When Rb2ZrTe3 [P2_1/c, No. 14] is calculated with r²SCAN+rVV10, the C11 is 30.2 GPa, the C12 is 14.4 GPa, the C13 is 15.7 GPa, the C22 is 24.1 GPa, the C23 is 10.3 GPa and the C33 is 31.2 GPa.
We ran r2SCAN on Zr4C3 [C2/m] and found that its C11 is 337 GPa, its C12 is 82.7 GPa, its C13 is 112 GPa, its C22 is 363 GPa, its C23 is 114 GPa and its C33 is 312 GPa.
When TaNi4Ga [C2/m] is calculated with r2SCAN, the C44 is 67.0 GPa, the C55 is 60.1 GPa, the C66 is 91.7 GPa, the C15 is 35.4 GPa, the C25 is -37.2 GPa and the C35 is -0.3 GPa.
When Sr3Ga3Ge2TaO14 [P321, No. 150] is calculated with r2SCAN, the C11 is 150 GPa, the C12 is 68.2 GPa, the C13 is 73.8 GPa, the C33 is 197 GPa, the C44 is 52.4 GPa and the C14 is -5.7 GPa.